Computed values

crystal, space group, method, volume [Å³/atom]
CoNiPd2, P4/mmm, r²SCAN, 13.2
Cs2RbCoH6, "Fm-3m, cubic", r²SCAN, 16.8
PtCrO4, "Cmmm, orthorhombic", r2SCAN+U, 10.3
I8Br3Cl, "P1, triclinic", HSE06+D3(BJ), 37.8
Ta2CTe2, "P-3m1, trigonal", r2SCAN+rVV10, 19.7
GaAlN2, "C2/m, monoclinic", PET-OMAD-S+D3(BJ) (machine-learned potential), 11.5
CsTlI2Br6, "P-1, triclinic", r2SCAN+rVV10, 38.9
LaPt3Al2, "P6/mmm, hexagonal", HSE, 18.1